Calculated properties

- ordered K0.2Na0.8F (C2/m): r2SCAN calculated smallest direct gap 7.06 eV
- Ce3N6W (Cmc21): r2SCAN shifted to the HSE06 gap static index of refraction (electronic only) 2.94, electronic dielectric constant 8.66, index of refraction at 589 nm 3.37, birefringence in the long-wavelength limit 0.078, optical birefringence at 589 nm 0.093, threshold energy for direct absorption of 1 per micrometer 2.55 eV
- Ta3Pt (Pm-3n): TM near-Fermi-level density of states (DOS, window half-width ≈ 0.2 eV) 1.235 states/eV per atom
- La4Zn2O (I4/mmm): r2SCAN avg. Bader vol. (La) 26.9 Å³, avg. Bader vol. (Zn) 34.0 Å³, avg. Bader vol. (O) 13.2 Å³
- Ag3RuF7 (Cm): r2SCAN C46 5.3 GPa
- GeO12S3Zn (R3c): r2SCAN atomic volume 12 Å³/atom
- O3PbRbY (P21/m): r2SCAN+rVV10 CBM effective mass 1.30 m_e
- zinc-blende cadmium(II) selenide: HSE06+D3 formation enthalpy -0.7 eV/atom [experiment: CdSe (α, P63mc): formation enthalpy = -143.8 kJ/mol, or -0.7452 eV/atom (298.15 K, second law evaluation, transpiration vapour pressure)]
- ordered Ba0.5Ca0.5SnTeO6 (P312): HSE06 calculated smallest direct gap 4.70 eV
- BiInSn2S5 (Cmc21): r2SCAN shifted to the HSE06 gap+SOC a-axis refractive index at 589 nm 4.40, refractive index nb at 589 nm 3.85, nc(589 nm) 4.42
- Mo2Co3Si (P63/mmc), on the lattice of Mn2Co3Si: PBEsol Hill shear modulus 175.9 GPa, Hill Young's modulus EH 449.1 GPa, elastic stiffness constant C11 582.7 GPa, elastic stiffness constant C12 191.0 GPa, elastic stiffness constant C13 211.1 GPa, elastic stiffness constant C33 619.1 GPa
- A-site-ordered perovskite AgCu3O12V4: Meep, on r2SCAN+U polarization extinction ratio (PER) of the wire grid at 365 nm 16.5 dB, pass-axis transmittance of the wire grid at 365 nm 69 %
- Hf3Sn2Ti4 (C2/m): r2SCAN nearest-neighbour Ti–Ti distance 2.87 Å, shortest Hf–Sn bond length 2.95 Å, shortest Hf–Ti bond length 2.97 Å
- CsI6LaRb2 (R3): HSE06 calculated min. direct gap 4.803 eV
- C2GaMo2Ti (P63/mmc), neutral Ga on the C site (Ga_{C}), cell size N_atoms = 48: r2SCAN near-Fermi-level density of states (DOS, window half-width ≈ 0.4 eV) 0.399 states/eV per atom
- Ni5Pd12Pt (C2/m): r2SCAN Ni spin moment magnitude (with SOC) 1.16 μ_B, Pd spin moment magnitude (with SOC) 0.29 μ_B, Pt spin moment magnitude (with SOC) 0.35 μ_B, net spin magnetic moment including spin–orbit interaction 9.02 μB per formula unit
- ordered In0.25Ga0.75N (Cm), hole carriers: HSE06+SOC peak τ-scaled power factor σS²/τ at 300 K under the constraint abs(S) ≥ 100 μV K⁻¹ 8.7 ×10¹⁰ W/(m K² s)
- Sr3BiN (110) (Pm-3m) deposited on ZrCoBi (110) (F-43m): r2SCAN+rVV10 interface separation energy 1.15 J/m², shortest interatomic distance across the interface 1.97 Å, interfacial dipole -2.39 eV
- Cs3MoF7 (P4/mbm): r2SCAN+U distance to the convex hull 1 meV/atom, density 4.52 g/cm3
- As3Bi4Se (Pm): r2SCAN+rVV10 ρ × λ (worst axis) 30.0 ×10⁻¹⁶ Ω m²
- Rb3S6Tl2U (C2/m): r2SCAN+rVV10 shortest U–S bond length 2.59 Å, shortest Tl–S bond length 2.99 Å, shortest Rb–S bond length 3.23 Å
- Cs3F7Ni (P4/mbm): r2SCAN+U distance to the convex hull 0.0 meV/atom, density 4.61 g/cm3
- Ga2Mn (P4/mmm): r2SCAN atomic volume 16 Å³/atom
- SiO2 (110) (I-42d) deposited on NaYS2 (10-14) (R-3m), coincidence cell 2: r2SCAN+rVV10 shortest interatomic distance across the interface 2.11 Å